Computed values

When Mg2GaPN4 (Pc) is calculated with r2SCAN+rVV10, the incompressibility is 174 GPa.

When hexagonal Ba₂Mg₆Si₃ (P6̄2m) is calculated with r2SCAN, the incompressibility is 43 GPa.

We ran r2SCAN+rVV10 on tetragonal LiAlSiS₄ (I4̄) and found that its incompressibility is 38 GPa.

When SrS2 (I4/mcm) is calculated with r2SCAN, the incompressibility is 53 GPa.

When PbAs2O6 (P-31m) is calculated with r2SCAN, the incompressibility is 130 GPa.

When orthorhombic AgInTeSe (I2₁2₁2₁) is calculated with r2SCAN, the incompressibility is 45 GPa.

We ran r2SCAN on monoclinic YP₂ (P2₁/c) and found that its incompressibility is 87 GPa.

We ran r2SCAN on LaYZn2Ga2 (P3m1) and found that its incompressibility is 73 GPa.